Computed values

* HfS2 in Fd-3m, Eu on Hf's site: r²SCAN with HSE06 band edges (remark: further charges may be stable) unpaired electron count at charge 0 5, unpaired electron count at charge -1 6, unpaired electron count at charge -2 7
* orthorhombic O7TaY3 in No. 63, vacancy on the O sublattice (V_O), Wyckoff site 16h, x = 0.2, y = 0.38, z = 0.53: r²SCAN with HSE06 band edges (remark: The perfect crystal gains by a distortion that a defect or a carrier set off in another calculation, so it is probably unstable at 0 K, and these numbers are for the undistorted form) unpaired electron count at charge +2 0.00, unpaired electron count at charge 0 0.00, unpaired electron count at charge -1 1, unpaired electron count at charge -2 0.00
* monoclinic Al2GaN3 in No. 9, Fe incorporated on the Ga sublattice (Fe_Ga): r²SCAN with HSE06 band edges unpaired electron count at charge +2 3, unpaired electron count at charge +1 4, unpaired electron count at charge 0 5, unpaired electron count at charge -1 4
* rhombohedral O6ScY3 in No. 148, O interstitial (O_i): r²SCAN with HSE06 band edges unpaired electron count at charge +1 1, unpaired electron count at charge 0 0.00, unpaired electron count at charge -2 0.00
* K2Zr(BO3)2 in R-3m, K on Zr's site: r²SCAN with HSE06 band edges (remark: further charges may be stable) unpaired electron count at charge -2 1, unpaired electron count at charge -3 0.00
* B1 CaSe, As incorporated on the Se sublattice (As_Se): r²SCAN+rVV10 with HSE06 band edges unpaired electron count at charge +1 2, unpaired electron count at charge 0 1, unpaired electron count at charge -1 0.00
* triclinic Ca5Ge3O11 in No. 2, N incorporated on the O sublattice (N_O), atomic position 2i: 0.37, 0.34, 0.42: r²SCAN with HSE06 band edges unpaired electron count at charge +1 0.00, unpaired electron count at charge 0 1, unpaired electron count at charge -1 0.00
* SrO2 in C2/c, N on O's site: r²SCAN with HSE06 band edges unpaired electron count at charge +1 0.00, unpaired electron count at charge 0 1, unpaired electron count at charge -1 0.00